Formula; Space group; Case; Functional; Remark; Result
ScY3O6; Ia-3; vacancy-mediated yttrium self-diffusion, ion charge: 3, path: the easiest; HSE06 on a learned potential's paths; -; migration barrier by its own sites alone 2.30 eV
Ga6Ir7Sc4; Im-3m; -; DFT (r2SCAN); -; "nearest neighbours (Ir–Ga) 2.51 Å; nearest neighbours (Sc–Ir) 2.88 Å"
AlRu2Sc; P4/mmm; (111)-oriented surface; DFT (r2SCAN); -; surface energy 2.12 J/m²
Sr8SbP4; C2/m; -; r2SCAN+rVV10; -; "electrons per atom (filled shells, Sb 5s) 1.8; band centre from the Fermi level (filled shells, Sb 5s) -8.54 eV; electrons per atom (filled shells, Sb 5p) 4.9; band centre from the Fermi level (filled shells, Sb 5p) -1.61 eV; electrons per atom (filled shells, P 3p) 5.0; band centre from the Fermi level (filled shells, P 3p) -1.77 eV"
C26H16N8O2; P-1; -; r2SCAN+rVV10; -; "bulk over shear modulus 2.43; longitudinal sound speed 3.85 km/s; transverse sound speed 1.98 km/s; mean sound speed 2.22 km/s; Debye temperature 307 K; minimum lattice thermal conductivity 0.94 W/(m K)"
Pd7Ca2Si4; Pmn21; -; DFT (r2SCAN); -; formation energy -0.80 eV per atom
Au5Y4La; P4/mmm; -; DFT (r2SCAN); -; "shear modulus 31.0 GPa; Young's modulus 83.5 GPa; Poisson ratio 0.35; density 10.3 g/cm³; hydrostatic bulk modulus 89.8 GPa; universal anisotropy index 0.04"
CaNi3P2; C2/m; -; DFT (r2SCAN); -; "nearest neighbours (Ni–P) 2.19 Å; nearest neighbours (Ca–P) 2.93 Å"
delafossite ScCuO2; R-3m; -; HSE06, without spin-orbit coupling; -; computed band gap in the photodiode 3.63 eV
CuSeF6; P-1; -; DFT (r2SCAN); -; "elastic constant (C11) 52.6 GPa; elastic constant (C12) -1.7 GPa; elastic constant (C13) 26.9 GPa; elastic constant (C22) 41.1 GPa; elastic constant (C23) 23.9 GPa; elastic constant (C33) 80.6 GPa"
TaPdTe3S; P3m1; -; r2SCAN+D3(BJ); -; lowest optical phonon at the zone centre (negative if imaginary) 24.48 cm⁻¹
In3PbTl3I8; R-3m; -; r2SCAN+rVV10; -; "field gradient Vzz (Tl) 2.70 ×10²¹ V/m²; field gradient's asymmetry (Tl) 0.62; field gradient Vzz (Pb) 0.146 ×10²¹ V/m²; field gradient's asymmetry (Pb) 0.00; field gradient Vzz (In) 1.01 ×10²¹ V/m²; field gradient's asymmetry (In) 0.54"
La12Si5Bi; Immm; -; DFT (r2SCAN); -; magnetic moment 0.19 μB per atom
MgAg2K2Br6; C2/m; -; r2SCAN+rVV10 shifted to the HSE06 gap; -; "refractive index at long wavelengths 1.84; electronic permittivity 3.38; refractive index at 589 nm 1.89; birefringence at long wavelengths 0.083; birefringence at 589 nm 0.092; Abbe number 23"
CuZrSiAs; P4/nmm; hole-type charge carriers; r2SCAN+SOC; The undoped crystal's own electrons and holes change the coefficient by 10 μV/K or more up to 10²¹ per cm³ at 300 K, up to 10²¹ at 600 K and up to 10²¹ at 900 K, and the second set's often at heavier doping and lower temperature too. Those values, of which some even have their sign reversed, hang on the overlap, and on giving electrons and holes the same relaxation time. r2SCAN can close a real gap. HSE06 gives these bands no gap; "Seebeck coefficient at 300 K (doping 1e+19 per cm³) -7 μV/K; Seebeck coefficient at 300 K (doping 1e+21 per cm³) -16 μV/K"
Ca2RbCs2Cl7; I4/mmm; -; r2SCAN+rVV10; -; "field gradient Vzz (Cs) -2.88 ×10²¹ V/m²; field gradient's asymmetry (Cs) 0.00; quadrupole coupling size (Cs) 0.239 MHz; highest NQR line (Cs) 0.051 MHz; field gradient Vzz (Rb) 0.47 ×10²¹ V/m²; field gradient's asymmetry (Rb) 0.00"
Mn2C; I4/mcm; -; DFT (r2SCAN); -; formation energy 0.27 eV per atom
CuLa2P2O; C2/m; -; DFT (r2SCAN); -; "rms displacement at 298 K (P, a) 0.079 Å; rms displacement at 298 K (P, b) 0.090 Å; rms displacement at 298 K (P, c) 0.080 Å; rms displacement at 298 K (O, a) 0.092 Å; rms displacement at 298 K (O, b) 0.081 Å; rms displacement at 298 K (O, c) 0.084 Å"
Y4LaS5; Immm; -; DFT (r2SCAN); -; "shear modulus 46.0 GPa; Young's modulus 119 GPa; Poisson ratio 0.29; density 4.95 g/cm³; hydrostatic bulk modulus 96.0 GPa; universal anisotropy index 2.7"
RuAs2(001) [Pnnm] covered by ScB2(0001) [P6/mmm]; -; -; r2SCAN+rVV10; -; "shortest distance across 2.13 Å; interface dipole 1.04 eV"
NbTcOsAl; F-43m; (100) surface; DFT (r2SCAN); -; surface energy 3.00 J/m²
Pb3S2Te; P-3m1; ordered P3m1 structure with 33% unlike-atom pairs; DFT (r2SCAN); -; energy relative to the P-3m1 order with 33% unlike pairs 0.052 meV/atom
TiPdO4; Cmmm; -; DFT (r2SCAN); -; "elastic constant (C11) 516 GPa; elastic constant (C12) 32.1 GPa; elastic constant (C13) 143 GPa; elastic constant (C22) 449 GPa; elastic constant (C23) 178 GPa; elastic constant (C33) 470 GPa"
Ti5P2Te4; R-3m; -; r2SCAN+rVV10; -; "interband ε2 (3 eV) 13; interband ε2 (5 eV) 8.9"